Simulation summary

[r2SCAN+U] PtMnF6 (space group R-3), (10-11) facet, outermost layer a half layer of Mn, subsurface F, from the bulk band edges: valence band maximum below the vacuum level = 7.98 eV
[HSE] MnNiF6 (space group R-3), (01-12) facet, outermost layer F, subsurface 2 F, from the bulk band edges: valence band maximum below the vacuum level = 10.19 eV
[GGA-PBEsol] KClF6 (space group R-3), (11-20) surface, 11.2 Å film: valence band maximum below the vacuum level = 8.27 eV
[HSE] KNaTeO3·3H2O (space group P31c), (11-20) facet, outermost layer H, subsurface O (out of O3H), H, O (out of OH) and H, from the bulk band edges: valence band maximum below the vacuum level = 6.23 eV
[r²SCAN] alpha-ZnP2O6 (space group C2/c), (100) facet, outermost layer 2 O, subsurface P and O, from the bulk band edges: valence band maximum below the vacuum level = 10.94 eV
[r²SCAN] Sn3GeO8 (space group Immm), (011) surface, ending in 2 O over SnGe, from the bulk band edges: valence band maximum below the vacuum level = 8.27 eV
[HSEsol] ScGeBiTe4, sheet (remark: doubtful): valence band maximum below the vacuum level = 6.21 eV
[HSE] CdHg4SSe4 (space group Imm2), (010) surface, 8.6 Å film: valence band maximum below the vacuum level = 5.93 eV
[HSE] ScY3O6 (space group R-3), (10-11) facet, outermost layer a half layer of Y, subsurface O and O, from the bulk band edges: valence band maximum below the vacuum level = 6.12 eV
[HSE] Ni5O8 (space group C2/m), (110) facet, outermost layer O, subsurface Ni, from the bulk band edges: valence band maximum below the vacuum level = 5.79 eV
[r²SCAN] V3LaO9 (space group P2_1/m), (010) facet, outermost layer O, subsurface V, from the bulk band edges: valence band maximum below the vacuum level = 8.02 eV
[r2SCAN+rVV10] Mo3I8 (space group P2_1/c), (100) facet: valence band maximum below the vacuum level = 6.41 eV
[r²SCAN] åkermanite (MgCa2Si2O7), (100) facet, outermost layer O, subsurface Ca, from the bulk band edges: valence band maximum below the vacuum level = 7.67 eV
[GGA-PBEsol] NiRb2H4 (space group I4/mmm), (100) facet, film 11.7 angstroms in thickness: valence band maximum below the vacuum level = 3.26 eV
[HSE] MgCd3Te4 (space group I-42m), (102) surface, ending in MgCd3Te4 over MgCd3Te4, from the bulk band edges: valence band maximum below the vacuum level = 5.93 eV
[HSE] Al2ScF9 (space group P-3m1), (01-11) facet, outermost layer a half layer of F, subsurface F and ScAl2F6, from the bulk band edges: valence band maximum below the vacuum level = 12.50 eV
[HSE] AlCaF5 (space group P2_1/c), (011) facet, outermost layer a half layer of F, subsurface F, from the bulk band edges: valence band maximum below the vacuum level = 10.90 eV
[r2SCAN+U+rVV10] MnOHCl (space group Pnma), (100) facet, outermost layer OHCl, subsurface Mn, from the bulk band edges: valence band maximum below the vacuum level = 6.30 eV
[GAM] Mg6SSe5 (space group C2/m), (010) surface, 5.7 Å film: valence band maximum below the vacuum level = 4.52 eV
[HSE] NaCl-type SrSe, (210) facet, outermost layer a half layer of SrSe, subsurface SrSe, from the bulk band edges: valence band maximum below the vacuum level = 5.11 eV
[r²SCAN] Y2O2Se (space group P-3m1), (01-11) facet: valence band maximum below the vacuum level = 4.92 eV
[r²SCAN] HgTlLiTe2 (space group C2/m), (110) facet, film 8.6 angstroms in thickness: valence band maximum below the vacuum level = 5.10 eV
[HSE] InScS2 (space group R-3m), (10-110) facet, outermost layer S, subsurface ScIn, from the bulk band edges: valence band maximum below the vacuum level = 4.60 eV
[HSE] ordered Mg0.25Cd0.75O (space group P-43m), (210) facet, outermost layer a half layer of Cd, subsurface O, Mg (out of MgCd) and O, from the bulk band edges: valence band maximum below the vacuum level = 6.05 eV
[r2SCAN+rVV10] beta′-As2Te3, (001) facet: valence band maximum below the vacuum level = 4.97 eV
[r²SCAN] ZnCd2MgO4 (space group Imma), (110) facet: valence band maximum below the vacuum level = 4.85 eV
[HSE] BaFe4O7 (space group P63/m), (10-10) surface, ending in BaFe2O4 over Fe4O6, from the bulk band edges: valence band maximum below the vacuum level = 6.16 eV
[r2SCAN+rVV10] tetradymite-type Sb2Te2Se, (01-111) facet, outermost layer Te, subsurface Sb, from the bulk band edges: valence band maximum below the vacuum level = 4.54 eV
[r2SCAN+U] Ni3Fe4P6O24 (space group P-1), (01-1) facet, outermost layer O (out of NiO2), subsurface NiO (out of NiO2) and PO2, from the bulk band edges: valence band maximum below the vacuum level = 7.91 eV
[HSE] GeSi2As3 (space group C2/m), (20-1) facet, outermost layer As, subsurface 2 As, from the bulk band edges: valence band maximum below the vacuum level = 5.14 eV
[r2SCAN+rVV10] W3Te2Se4 (space group Cmcm), (001) facet: valence band maximum below the vacuum level = 5.10 eV
[HSE] ordered Mg0.5Zn0.5Te (space group I-42d), (101) facet, outermost layer a half layer of Te, subsurface Mg, from the bulk band edges: valence band maximum below the vacuum level = 6.19 eV